Q: What does r²SCAN give for monoclinic Bi₈PdRh₃ (No. 12)?
A: The unit cell volume is 601.3 Å³ and the number of formula units Z is 2.

Q: What does r²SCAN give for cubic potassium antimony hexafluoride (KSbF₆) (No. 225)?
A: The unit cell volume (32 atoms) is 741.4 Å³.

Q: What does PET-MAD-S 1.6 (machine-learned potential) give for tetragonal Mo₃TaW₂ (No. 123)?
A: The unit cell volume is 97.03 Å³ and the number of atoms in the cell is 6.

Task: estimate the HISS result for Ga4BSb5 (I-4).
Answer: unit cell volume (20 atoms) 515.7 Å³

Task: estimate the r²SCAN result for Ag3PO4 (P-4b2).
Answer: unit cell volume (Z = 2) 219.7 Å³

Q: What does r2SCAN+D3(BJ) give for trigonal SSe₃Sn₃Te₂ (No. 156)?
A: The unit cell volume is 249.5 Å³ and the number of formula units Z is 1.

Q: What does r2SCAN+rVV10 give for rhombohedral C₂Ta₃ (No. 166)?
A: The unit cell volume (hexagonal axes) is 190.6 Å³ and the number of atoms in the cell is 15.

Q: What does GGA-PBEsol give for Ta3Mo5 (I4/mmm)?
A: The unit cell volume is 257.1 Å³ and the number of atoms in the cell is 16.

Q: What does r2SCAN+rVV10 give for hexagonal Ca₃MgN (No. 194)?
A: The unit cell volume is 273.1 Å³, the number of formula units Z is 2 and the volume per atom is 27.31 Å³.

Task: estimate the GGA-PBEsol result for tetragonal AlSr₃ (No. 123).
Answer: unit cell volume 161.7 Å³ and number of formula units Z 1

Task: estimate the r²SCAN result for orthorhombic DyIn₅PdY₂ (No. 38).
Answer: unit cell volume (18 atoms) 435.8 Å³

Q: What does SCAN give for YScCu2 (Fm-3m)?
A: The unit cell volume (16 atoms) is 300.0 Å³.

Q: What does r²SCAN give for ilmenite lithium metaniobate?
A: The unit cell volume (hexagonal axes, 30 atoms) is 332.3 Å³.

Q: What does r2SCAN+rVV10 give for triclinic C₁₈H₁₆CdN₁₄O₂ (No. 2)?
A: The unit cell volume (51 atoms) is 480.9 Å³.

Task: estimate the r²SCAN result for tetragonal As₆CsGe₂Ni₈Sr₃ (No. 123).
Answer: unit cell volume (20 atoms) 387.8 Å³

Q: What does optB86b-vdW give for cubic CsPbCl3 (Pm-3m)?
A: The unit cell volume is 179.8 Å³ and the number of atoms in the cell is 5.

Q: What does r²SCAN give for monoclinic CuNdS₂ (No. 14)?
A: The unit cell volume is 319.0 Å³ and the number of atoms in the cell is 16.

Q: What does GGA-PBEsol give for orthorhombic perovskite terbium orthoferrite?
A: The unit cell volume (Z = 4) is 220.8 Å³.

Task: estimate the HSEsol result for orthorhombic copper silver sulfide (AgCuS) (No. 63).
Answer: unit cell volume 217.3 Å³ and number of formula units Z 4

Q: What does r²SCAN give for orthorhombic GeSiTi₃ (No. 63)?
A: The unit cell volume (20 atoms) is 332.5 Å³ and the volume per atom is 16.62 Å³.

Task: estimate the r²SCAN result for Ba2InO3Br (P63/mmc).
Answer: unit cell volume (14 atoms) 318.6 Å³

Q: What does r2SCAN+D3(BJ) give for AuBr (P42/ncm)?
A: The unit cell volume is 219.8 Å³ and the number of formula units Z is 4.

Q: What does rev-vdW-DF2 give for trigonal Al₂CdO₆Sn (No. 164)?
A: The unit cell volume is 117.7 Å³ and the number of formula units Z is 1.

Task: estimate the LDA result for Cd3PbS3Se (P4/mmm).
Answer: unit cell volume 168.2 Å³, number of atoms in the cell 8 and volume per atom 21.03 Å³